Calculated properties

We ran r2SCAN on FeNi₂ intermetallic (C2/m) and found that its main component Vzz of the EFG tensor at Fe is -2.15 ×10²¹ V/m² and its quadrupole asymmetry parameter for iron is 0.46.
We ran r2SCAN on the calcium niobium oxide CaNbO₃ (Pnma) and found that its main component Vzz of the EFG tensor at Ca is -1.89 ×10²¹ V/m², its quadrupole asymmetry parameter for calcium is 0.35, its absolute value of eQV_zz/h at the calcium nucleus is 1.87 MHz, its highest pure quadrupole resonance frequency of calcium is 0.395 MHz, its main component Vzz of the EFG tensor at Nb is -2.70 ×10²¹ V/m² and its quadrupole asymmetry parameter for niobium is 0.27.
When the strontium cadmium phosphide SrCd₂P₂ (P3̄m1) is calculated with r2SCAN, the main component Vzz of the EFG tensor at P is -0.68 ×10²¹ V/m² and the quadrupole asymmetry parameter for phosphorus is 0.00.
When CoPtAsO₆ (P3̄1c) is calculated with r2SCAN+U, the main component Vzz of the EFG tensor at Co is 8.78 ×10²¹ V/m², the quadrupole asymmetry parameter for cobalt is 0.00, the absolute value of eQV_zz/h at the cobalt nucleus is 89.2 MHz, the highest pure quadrupole resonance frequency of cobalt is 19.1 MHz, the main component Vzz of the EFG tensor at As is 3.31 ×10²¹ V/m² and the quadrupole asymmetry parameter for arsenic is 0.00.